Computed values

DFT (r2SCAN) gives K3Sc(PO4)2 (P-3) (remark: without LO-TO splitting) a highest zone-center phonon frequency of 1157 cm-1.
DFT (r2SCAN) predicts that AuCu2Sn (P3m1) has a lowest optical phonon at the zone centre (negative if imaginary) of 35.84 cm⁻¹.
r2SCAN+rVV10 predicts that C12H8N2O5 (C2/c) has a mean electron effective mass of 3.60 m_e.
r2SCAN+rVV10 predicts that Ga2InSe4 (P-42m) has a volume of 27.2 Å³/atom.
hybrid DFT (HSE06) predicts that TaMo5 (Cmmm) has a lowest optical phonon at the zone centre (negative if imaginary) of 163.6 cm⁻¹.
r2SCAN+U predicts that CrF2MnO (P-1) has a net magnetic moment of 0.00 μB/atom.
PBEsol+SOC predicts that Ag4Ti3 (I4/mmm) has a density of states within about 0.2 eV of the Fermi level of 0.574 states/eV per atom, a largest spin moment on one atom of 0.501 μB and a largest orbital moment on one atom, in size of 0.010 μB.
DFT (r2SCAN) predicts that a (100) slab of PdSi3Y2 (Fmmm) (outermost layer 1.5 Y (out of 2 Y), subsurface PdSi3) has a work function of 3.26 eV.
DFT (r2SCAN) gives La3O8PbV (Cmcm) a shear modulus of 36.1 GPa, a Young's modulus of 96.4 GPa, a Poisson ratio of 0.33, a density of 6.38 g/cm³, a hydrostatic bulk modulus of 95.6 GPa and a universal anisotropy index of 1.2.
r2SCAN+U gives AlO5Ti2 (Cmcm) a site moments (Ti) of 0.34 μB.
DFT-PBEsol gives the (11-20) surface of Rb4SeTe (R-3m) (5.8 Å film) a surface energy of 0.19 J/m2.
r2SCAN+rVV10 shifted to the HSE06 gap gives Cs3AcU2S9 (P-3m1) a calculated onset above band gap of 0.17 eV, an onset of direct absorption at 10 per μm of 1.62 eV, a direct absorption at 589 nm of 30 per μm and an efficiency of an ideal solar cell 0.5 μm thick by direct absorption of 27.4 %.
M08-HX predicts that Cu2ZnSnS4 (Pmn21) (at 4 GPa) has a calculated smallest direct gap of 4.403 eV and a median energy of the optical transitions of 9.826 eV.
DFT (r2SCAN) gives Ti5Tl (R32) a ratio of the second-greatest to the greatest of the three principal plasma energies of 1, a share of sunlight that a flat surface absorbs of 41 %, a transmittance of daylight through a film 10 nm thick of 17 %, a plasmonic quality −ε1/ε2 at 350 nm of 0.29, a reflectance at 350 nm of 52 % and a contrast of the reflectance between polarisations at 350 nm of 0 points.
DFT (r2SCAN) predicts that AsCo2LaN (Cmcm) has an elastic constant (C44) of 69.7 GPa, an elastic constant (C55) of 90.5 GPa and an elastic constant (C66) of 79.3 GPa.
DFT (r2SCAN) gives CuGa5Zr (P4/mmm) a states at the Fermi level of 0.35 per eV per atom.
r2SCAN+rVV10 gives Ba2BiInP (P2_1/m) a mean interband ε2 from 800 to 2500 nm of 5.0.
PBEsol+DMFT at 600 K with U = 5.6 eV and a fixed double counting gives CaNiN (P42/mmc) (u: 5.6, double counting: fixed, bands: pbesol, kelvin: 600) a magnetic ions' share of the states at the poorer edge of the gap by DMFT, taken as 0 if there is no gap or a wide band sets it of 0.00 %.
r2SCANh gives InGaPAs (P3m1) (+0.8% biaxial strain in the (10-10) plane) a calculated smallest direct gap of 0.838 eV.
DFT (r2SCAN) predicts that H2KNO3S (Pbcm) has a mean Bader charge (K) of 0.90 e, a mean Bader charge (N) of -1.38 e, a mean Bader charge (H) of 0.45 e, a mean Bader charge (S) of 3.88 e and a mean Bader charge (O) of -1.43 e.
r2SCAN+rVV10 with HSE06 band edges predicts that a Bi2MgO6(110) (P4_2/mnm)/ZnS(110) (F-43m) stack has a valence offset (film less substrate) of -0.925 eV and a conduction offset (film less substrate) of -3.26 eV.
PET-OMAD-S (machine-learned potential) predicts that a neutral Hf-on-Re antisite (next to 6 Hf and 6 Re) in Hf9Re4O3 (P63/mmc) (32-atom cell, from the pure elements) has a formation energy of 0.59 eV.
hybrid DFT (HSE06) gives Al3AuLa3Si2 (P-62m) a volume of 22.5 Å³/atom.
hybrid DFT (HSE06) predicts that a (001) slab of K4(H6TeO6)(P4O12)·2H2O (C2/c) (outermost layer H, subsurface O, KHO (out of KH2O3) and OP, from the bulk band edges) has a surface ionization energy of 8.05 eV.